Simulation summary

When tetragonal Ag2CuPTe4 (I-4) is calculated with r²SCAN+rVV10, the theoretical energy gap is 0.00 eV.
When tetragonal strontium vanadium selenide Sr3V2Se7 (I4/mmm) (external pressure of 4.5 GPa) is calculated with HSE06 hybrid DFT, the theoretical energy gap is 0.00 eV.
When TlSr4Al2O9 (I4/mmm) is calculated with r2SCAN meta-GGA, the NN Al–O separation is 1.84 Å, the NN Tl–O separation is 2.05 Å and the NN Sr–O separation is 2.53 Å.
We ran r2SCAN meta-GGA on tetragonal Sc4IrBi2 intermetallic (I4/mcm) and found that its absolute value of the nuclear quadrupole coupling constant of bismuth is 266 MHz and its Bi NQR frequency ν_NQR (highest line) is 44.3 MHz.
We ran r2SCAN meta-GGA on monoclinic cerium tantalum sulfide Ce8TaS17 (C2/m) and found that its DOS at the Fermi level is 0.91 per eV per atom.
When orthorhombic PtSe2 (platinum(IV) selenide) (Cmcm) is calculated with r2SCAN meta-GGA, the elastic modulus c11 is 200 GPa, the elastic modulus c12 is 64.3 GPa, the elastic modulus c13 is 30.5 GPa, the elastic modulus c22 is 83.7 GPa, the elastic modulus c23 is 25.4 GPa and the elastic modulus c33 is 210 GPa.
When orthorhombic ScGeTe4 (Cmc21) is calculated with rev-vdW-DF2, the average DOS within approximately ±0.4 eV of the Fermi level is 0.445 states/eV per atom.
When Pb3Zr2TiO9 (P3m1) is calculated with r2SCAN meta-GGA, the elastic modulus c11 is 233 GPa, the elastic modulus c12 is 114 GPa, the elastic modulus c13 is 73.2 GPa, the elastic modulus c33 is 198 GPa, the elastic modulus c44 is 18.1 GPa and the elastic modulus c14 is 14.4 GPa.
When rhombohedral cobalt antimonide Co2Sb3 (R-3c) is calculated with r2SCAN meta-GGA, the free-carrier plasma frequency is 2.82 eV, the root-mean-square Fermi velocity is 3.42 ×10⁵ m/s, the ρ0λ product is 23.1 ×10⁻¹⁶ Ω m², the minimum plasma frequency is 2.55 eV, the ħω_p (max) is 2.94 eV and the ρλ product along the best axis is 21.8 ×10⁻¹⁶ Ω m².
We ran r2SCAN meta-GGA on cubic BaAu4Bi intermetallic (F-43m) and found that its ε2^inter(0.5 eV) is 4.8, its ε2^inter(0.75 eV) is 27, its ε2^inter(1 eV) is 16, its ε2^inter(1.25 eV) is 38, its ε2^inter(1.5 eV) is 34 and its ε2^inter(2 eV) is 26.
We ran r²SCAN+rVV10 with HSE06 band edges on a film of α-B6O (0001) on α-Li2O (111) and found that its valence band step from the substrate to the film is -1.12 eV and its conduction band step from the substrate to the film is -4.98 eV.
We ran strained cells' levels (r²SCAN, without spin-orbit coupling) on triclinic mercury zinc sulfide Hg11ZnS12 (P1) (temperature: 600, bands: hse06, carriers: electrons, doping: 19) and found that its conduction-band deformation potential is 1.6 eV.
When PtPd3P (C2/m) is calculated with GGA-PBEsol, the V/N is 14.8 A^3/atom.
We ran TM on tetragonal ZrNbBi intermetallic (I4/mmm) and found that its ΔEf is -0.29 eV atom⁻¹.
When monoclinic cesium rubidium aluminum sulfide CsRb2AlS3 (C2/m) is calculated with HSE06 hybrid DFT, the theoretical energy gap is 3.86 eV.
We ran r2SCAN meta-GGA on tetragonal gadolinium palladium oxide Gd2Pd2O5 (P42/m) (temp. 600 K) and found that its upper cut-off frequency enclosing 50% of the integrated spectral thermal conductivity κ(ω) for 100 nm grains is 61 cm⁻¹ and its upper cut-off frequency enclosing 90% of the integrated spectral thermal conductivity κ(ω) for 100 nm grains is 298 cm⁻¹.